ThAu (Cmcm) by r²SCAN => resistivity × MFP, worst axis 24.7 ×10⁻¹⁶ Ω m², degree of spin polarization of the current -8 %
MnAl2AsO8 (Cmmm) by r2SCAN+U => resistivity × MFP, worst axis 73.8 ×10⁻¹⁶ Ω m², degree of spin polarization of the current 18 %
Y4AsP3 (Cmmm) by r²SCAN => resistivity × MFP, worst axis 125 ×10⁻¹⁶ Ω m²
Ni13Pt3 (Amm2) by r²SCAN => resistivity × MFP, worst axis 7.80 ×10⁻¹⁶ Ω m², degree of spin polarization of the current 38 %